Simulation summary

In experiments on NaI (Fm-3m), the Debye temperature is 165 K (calorimetric). NaCl-type sodium iodide was studied in r²SCANh, where its Debye temperature equals 169 K.

B2 CdTm was studied in r²SCAN0, where its Debye temperature equals 233 K.